Calculated properties

According to r2SCAN, the 119Sn Mössbauer effect in monoclinic TaNbIr₂Sn₂ (space group Pm) has a ⟨δ⟩ relative to CaSnO₃ or SnO₂ of 1.33 mm/s.
At the r2SCAN level, orthorhombic NiSbAs (space group Pmn2₁) shows a D(E_F) with spin-orbit interaction of 0.41 per eV per atom.
At the vdW-DF3-opt2 level, tetragonal Zr₃Ga₂ (space group P4/mbm) shows a theoretical band gap E_g of 0.0 eV.
At the r²SCAN+U level, LiCoPO4 (space group Pnma) shows a splitting between the top valence band and the next same-spin band of 0.00 eV.
According to r2SCAN, rhombohedral GdBiO₃ (space group R3̄) has a Gd-projected mean phonon frequency of 135 cm⁻¹, a Bi-projected mean phonon frequency of 106 cm⁻¹ and an O-projected mean phonon frequency of 346 cm⁻¹.
At the r²SCAN+rVV10 level, monoclinic Pd(SO₄)₂ (space group C2/m) (at 600 K) shows a phonon frequency at 50% of cumulative κ_lat (grain size 100 nm) of 81 cm⁻¹.
According to r2SCAN, tetragonal Ba₄YCuW₂O₁₂ (space group P4/mmm) has a K/G of 2.10, a longitudinal elastic wave velocity (v_l) of 5.42 km s⁻¹, a v_t of 2.92 km s⁻¹, an average elastic wave velocity v_m of 3.26 km s⁻¹, a characteristic Debye temperature Θ of 399 K and a minimum lattice thermal conductivity κ_min of 1.1 W/m·K.
At the r2SCAN level, tetragonal NbNiRhPt (space group I4̄m2) shows a Fermi-level DOS projected onto Nb 4d orbitals (per eV per Nb atom) of 0.65, a Fermi-level DOS projected onto Ni 3d orbitals (per eV per Ni atom) of 1.12, a Fermi-level DOS projected onto Rh 4d orbitals (per eV per Rh atom) of 0.61 and a Fermi-level DOS projected onto Pt 5d orbitals (per eV per Pt atom) of 0.35.
According to r2SCAN, monoclinic Mg₂NbN₃ (space group C2/c) has an enthalpy of formation of -1.2 eV/atom.
According to PBEsol+DMFT, Co9ZnGa2 (space group P4/mmm) (-4.5% biaxial strain in the (001) plane) has a largest long-lived d-shell local moment in the paramagnetic state of 0.786 Bohr magnetons, a largest instantaneous d-shell magnetic moment of 1.567 Bohr magnetons and a quasiparticle mass enhancement of 2.249.
At the r²SCAN+rVV10 level, rhombohedral La₈GeP₃Te₄ (space group R3̄m) shows a DOS-weighted average of E − E_F over occupied Te 5p states of -3.50 eV.
According to HSE06 + spin-orbit coupling, valence-band holes in roquesite (CuInS₂) has a S (600 K, doping 1e+18 cm⁻³) of 689 μV K⁻¹, a S (600 K, doping 1e+19 cm⁻³) of 491 μV K⁻¹, a S (600 K, doping 1e+20 cm⁻³) of 295 μV K⁻¹ and a S (600 K, doping 1e+21 cm⁻³) of 122 μV K⁻¹.
At the r2SCAN level, rhombohedral Ba₃Lu₄O₉ (space group R3) shows a frequency of the highest optical mode at q = 0 neglecting LO–TO splitting of 685 cm⁻¹, a dS/dΩ of the strongest Raman line within 120–400 cm⁻¹ of 28.3 10⁻⁹ per cm and steradian, an integrated intensity of the strongest Raman peak between 120 and 400 cm⁻¹ relative to the whole spectrum of 12 % and a Raman efficiency summed over all non-longitudinal modes between 120 and 400 cm⁻¹ of 180.2 10⁻⁹ per cm and steradian.
At the r²SCAN+rVV10 level, a substitutionally disordered alloy of W₀.₃₈₁Mo₀.₆₁₉S₂ (space group P6₃/mmc) shows a ΔE_mix of -1.6 meV atom⁻¹, a regular solution parameter Ω of -0.020 eV per shared site, a D_calc of 5.92 g cm⁻³ and a relative volume deviation from Vegard's law of 0.0 %.
According to r2SCAN, hexagonal RbAu₄In₆ (space group P6̄m2) has a real part of the dielectric function at 633 nm of -17 and a dielectric loss factor ε″ at 633 nm wavelength of 18.
At the r2SCAN level, neutral antisite Al on the Sb sublattice in tetragonal Al₅P₄Sb (space group I4̄) (40-atom cell, from the pure elements) shows an E_form of 3.3 eV.
At the r2SCAN level, c-BN(110) with a PdH overlayer shows a specific interface energy γ_i of 1.25 J m-2.
According to r2SCAN, orthorhombic ScCuGa₂ (space group Cmcm) has a phonon cutoff energy of 33 meV.
At the GFN1-xTB (tight binding) level, neutral antisite W on the Se sublattice (site 3 of 3) in monoclinic W₃VS₅Se₃ (space group Pm) (24-atom cell) (remark: doubtful: it relaxed to a cell whose proportions differ from the given one's by over 8%) shows a DOS within ~0.4 eV of E_F of 0.376 states/eV per atom.
According to r2SCAN, orthorhombic ScHfIr (space group Pnma) has a Sc 3d orbital occupancy per atom of 1.7, a DOS-weighted average of E − E_F over occupied Sc 3d states of -1.97 eV, a Hf 5d orbital occupancy per atom of 3.1, a DOS-weighted average of E − E_F over occupied Hf 5d states of -2.38 eV, an Ir 5d orbital occupancy per atom of 8.0 and a DOS-weighted average of E − E_F over occupied Ir 5d states of -3.11 eV.
According to r²SCAN+rVV10, the orthorhombic Zn₃BeS₄ (100) surface (space group Pmn2₁) has a surface energy γ of 0.7 J m-2.
At the WC level, trigonal Ba₂MgO₃ (space group P3̄m1) shows an enthalpy of formation of -2.4 eV/atom.
According to MACE-MPA-0 (machine-learned potential), cubic PdNiSb (space group F4̄3m) (remark: without LO-TO splitting) has an ω_max(Γ) of 197 cm⁻¹.
At the r2SCAN level, tetragonal La₂Rh₄GaSi₃ (space group P4̄m2) shows a resistivity–mean free path product along the worst axis of 50.9 ×10⁻¹⁶ Ω m².
At the r2SCAN level, monoclinic LaAgGa (space group C2/m) shows a density of states at the Fermi level of 0.56 per eV per atom.
At the r²SCAN + spin-orbit coupling level, valence-band holes in cubic ScRh₃C (space group Pm3̄m) (remark: The undoped crystal's own electrons and holes change the coefficient by 10 μV/K or more up to 10²⁰ per cm³ at 300 K, up to 10²¹ at 600 K and up to 10²¹ at 900 K, and the second set's often at heavier doping and lower temperature too. Those values hang on the overlap, and on giving electrons and holes the same relaxation time. r2SCAN can close a real gap. HSE06 gives these bands no gap) shows a maximum power factor per unit relaxation time (PF/τ) at 300 K of 36 ×10¹⁰ W/(m K² s), a maximum power factor per unit relaxation time (PF/τ) at 600 K of 65 ×10¹⁰ W/(m K² s) and a maximum power factor per unit relaxation time (PF/τ) at 900 K of 65 ×10¹⁰ W/(m K² s).
According to r2SCAN, the tetragonal Zn₂SnSiAs₄ (211) surface (space group I4̄) has a surface energy γ of 0.8 J m-2.
According to r2SCAN, the monoclinic SrMg₁₁Ag (010) surface (space group C2/m) (outermost layer half a layer of Mg, subsurface 2 Mg and 2 Mg) has a work function of 3.8 eV.
According to HSE06, trigonal HfZrMoTe₆ (space group P3m1) (remark: doubtful: it includes the strain energy of another functional's geometry) has an enthalpy of formation of -0.7 eV/atom.
At the AMSET without the carriers' screening of phonons (r²SCAN's bands fitted to HSE06's, with spin-orbit coupling) level, rhombohedral Cu₃Au₃Nb₂Te₈ (space group R3m) (temperature: 600, bands: hse06, carriers: holes, doping: 19) shows a hole mobility at 600 K (AMSET) of 141 cm2/V·s, a μ_h (AMSET, 600 K, second-best axis) of 147 cm2/V·s, a fraction of hole scattering due to polar phonons in the pure crystal at 600 K of 88 %, an intrinsic hole–polar-phonon scattering rate at 600 K of 21.3 per ps, a hole mobility at p = 10¹⁹ cm⁻³ and 600 K (AMSET) of 83 cm2/V·s and a p-type conductivity at p = 10¹⁹ cm⁻³ and 600 K (AMSET) of 133 S/cm.
At the r2SCAN level, the (100) surface of Nb4CoSi (space group P4/mcc) (ending in half a plane of Si over Nb) shows a work function of 4.3 eV.
According to r2SCAN, hexagonal Mn₃Cu₄Ge₂ (space group P6̄2m) has an enthalpy of formation of -0.1 eV/atom.